Q: What does SevenNet-0+D3(BJ) (machine-learned potential) give for Cd2HgTe3 (Cmc21)?
A: The cell volume V (24 atoms) is 839.8 Å³ and the volume per atom is 34.99 Å³.

Task: estimate the r²SCAN+rVV10 result for RhNbCa (#129).
Answer: volume of the unit cell (6 atoms) 127.0 Å³

Q: What does r²SCAN give for CdCa2SbP (#36)?
A: The unit-cell volume (Z = 4) is 526.8 Å³.

Task: estimate the WC result for Ge3TiO8 (#47).
Answer: unit cell volume 118.8 Å³ and number of atoms in the cell 12

Q: What does r²SCAN give for Al5CuRhLa (#44)?
A: The volume of the unit cell is 286.7 Å³ and the number of formula units Z is 2.

Q: What does r²SCAN give for SnPbZn2Cs4 (#38)?
A: The cell volume is 715.4 Å³, the number of formula units Z is 2 and the volume per atom is 44.71 Å³.

Task: estimate the LDA result for Al3RhIr2Zr3 (#189).
Answer: unit cell volume (9 atoms) 149.6 Å³

Q: What does r²SCAN give for KNCO (#160)?
A: The unit cell volume (hexagonal axes) is 236.7 Å³ and the number of atoms in the cell is 12.

Task: estimate the PET-OMAD-S (machine-learned potential) result for Nb3CN2 (#38).
Answer: unit cell volume (12 atoms) 138.1 Å³ and volume per atom 11.51 Å³

Q: What does r²SCAN give for Ge3Si (P-3m1)?
A: The unit-cell volume is 176.3 Å³, the number of formula units Z is 2 and the volume per atom is 22.03 Å³.

Task: estimate the PET-OMat-S (machine-learned potential) result for CuLiAu6La8 (#42).
Answer: unit cell volume (Z = 4) 1774 Å³

Q: What does r²SCAN give for LaCo2Ga (Pmma)?
A: The unit cell volume (8 atoms) is 146.6 Å³.

Q: What does PET-OMat-S (machine-learned potential) give for HgCd3Mg2Se6 (#156)?
A: The unit cell volume is 348.5 Å³ and the number of atoms in the cell is 12.

Task: estimate the HSE06 result for GeN (#58) (remark: doubtful: the cell may not be fully relaxed).
Answer: unit-cell volume 116.3 Å³, number of formula units Z 4 and volume per atom 14.54 Å³

Q: What does r²SCAN give for AuNi3 (#139) (remark: doubtful)?
A: The conventional cell volume is 196.7 Å³ and the number of formula units Z is 4.

Q: What does PBE+D3(BJ) give for Sn2HfS6 (P-3m1)?
A: The cell volume is 199.8 Å³ and the number of atoms in the cell is 9.

Q: What does r²SCAN+U give for Cu3ZnW4O16 (P1)?
A: The cell volume V (24 atoms) is 266.2 Å³.

Q: What does PBE give for VNaCl3 (#182)?
A: The cell volume V (Z = 2) is 240.4 Å³.

Task: estimate the PBE+D3(BJ) result for InB2P3 (P-6m2).
Answer: unit cell volume 192.1 Å³ and number of formula units Z 2

Q: What does BEEF-vdW give for RuRhAl2 (P4/mmm)?
A: The volume of the conventional unit cell is 54.33 Å³ and the number of formula units Z is 1.

Q: What does r²SCAN+rVV10 give for NaKCs (#74)?
A: The unit-cell volume (12 atoms) is 869.8 Å³.

Q: What does PBEsol give for GaAlIn2Se4 (#121)?
A: The cell volume V (16 atoms) is 396.8 Å³ and the volume per atom is 24.80 Å³.

Task: estimate the r²SCAN+U result for MoO(PO4) (Cc).
Answer: cell volume V 346.9 Å³, number of atoms in the cell 28 and volume per atom 12.39 Å³

Q: What does r²SCAN+rVV10 give for IrMo2B3 (#63)?
A: The cell volume V (24 atoms) is 244.6 Å³ and the volume per atom is 10.19 Å³.

Q: What does PET-MAD-S 1.6 (machine-learned potential) give for Zr3HfSiC2 (#63)?
A: The unit cell volume is 446.4 Å³ and the number of atoms in the cell is 28.

Task: estimate the r²SCAN+rVV10 result for BiTeO4 (#9).
Answer: cell volume V 661.0 Å³ and number of formula units Z 8

Task: estimate the r²SCAN result for NiMnSbO6 (P42nm).
Answer: cell volume (18 atoms) 181.1 Å³ and volume per atom 10.06 Å³

Task: estimate the PBEsol result for LiK2Te3 (#63).
Answer: unit cell volume (Z = 4) 822.5 Å³ and volume per atom 34.27 Å³

Task: estimate the LDA result for In2PtCo2Pd (#156).
Answer: unit-cell volume 87.23 Å³ and number of atoms in the cell 6

Task: estimate the PBE result for ZnPd2La (#63).
Answer: conventional cell volume (Z = 4) 319.7 Å³

Task: estimate the LDA result for SiGe (#51).
Answer: unit cell volume 82.42 Å³ and number of formula units Z 2

Q: What does SevenNet-0 (machine-learned potential) give for SrBa4Te5 (#166)?
A: The volume of the conventional unit cell (hexagonal axes) is 1281 Å³ and the number of formula units Z is 3.